* Nb<sub>6</sub>O in C2/m, (010)-oriented surface, top layer a half-occupied layer of Nb<sub>2</sub>O, then 2 Nb: r2SCAN specific surface energy 2.62 J m-2
* Au<sub>5</sub>Ag<sub>4</sub>Ge in P4/mmm, (101)-oriented surface, slab thickness = 5.7 Å: r2SCAN specific surface energy 0.81 J m-2
* AlSn15O32 in Fmmm, (001) surface: PBEsol specific surface energy 1.11 J m-2
* B2 BaS, (211)-oriented surface, top layer BaS, then BaS: r2SCAN+rVV10 specific surface energy 0.63 J m-2